{"formula": "orthorhombic K3B2As3", "sg": "Cmcm", "xc": "HSE06", "volume of the unit cell [Å³]": 906.2, "number of formula units Z": 4, "volume per atom [Å³]": 28.32}
{"formula": "orthorhombic ZrIn2", "sg": "Fddd", "xc": "OFR2", "volume of the unit cell [Å³]": 541.5, "number of formula units Z": 8}
{"formula": "hexagonal Zr2ZnC", "sg": "P6_3/mmc", "xc": "r2SCAN", "volume of the unit cell (Z = 2) [Å³]": 136.7, "volume per atom [Å³]": 17.09}
{"formula": "cubic TiS2", "sg": "Fd-3m", "xc": "vdW-DF2", "volume of the unit cell [Å³]": 1014, "number of atoms in the cell": 48, "volume per atom [Å³]": 21.12}
{"formula": "trigonal CrFe2Ir9", "sg": "P-3m1", "xc": "r2SCAN", "volume of the unit cell (12 atoms) [Å³]": 165.7, "volume per atom [Å³]": 13.81}
{"formula": "monoclinic CsTlMnCl4", "sg": "P2_1/m", "xc": "r2SCAN+U+rVV10", "volume of the unit cell [Å³]": 428.3, "number of atoms in the cell": 14}
{"formula": "monoclinic RbSbO2", "sg": "C2/c", "xc": "r2SCAN", "volume of the unit cell [Å³]": 337.5, "number of formula units Z": 4, "volume per atom [Å³]": 21.09}
{"formula": "Y4Rh2Au", "sg": "R-3m", "xc": "r2SCAN", "volume of the unit cell (hexagonal axes) [Å³]": 491.2, "number of atoms in the cell": 21}